Calculated properties

Q: What does r2SCAN give for hexagonal Zn4ScLa (P6/mmm, No. 191)?
A: The superconducting gap variation over the Fermi surface (r2SCAN) is 46 %, the clean-limit coherence length (r2SCAN) is 384 nm, the defect-free London length λ_L with the r2SCAN functional is 66 nm, the λ⟨ω²⟩ is 88.5 meV² and the logarithmic average phonon frequency ω_log in r2SCAN is 10.9 meV.

Task: estimate the r2SCAN result for Zr (Fm-3m).
Answer: superconducting gap variation over the Fermi surface (r2SCAN) 16 %, clean-limit coherence length (r2SCAN) 22 nm, defect-free London length λ_L with the r2SCAN functional 46 nm, λ⟨ω²⟩ 231.5 meV² and logarithmic average phonon frequency ω_log in r2SCAN 11.8 meV